Computed values

alpha-silver aluminate was studied in r2SCAN meta-GGA, where its B0 equals 176 GPa.
Within r2SCAN meta-GGA, Ba5Re3O15Cl (P63cm) is found to have a B0 of 58 GPa.
monoclinic Y-Ga-Sn compound Y₂GaSn (P2₁/m) was studied in r2SCAN meta-GGA, where its B0 equals 72 GPa.
cubic zirconium nickel aluminum nitride (Zr₃NiAl₂N) (Fd3̄m) was studied in r2SCAN meta-GGA, where its B0 equals 162 GPa.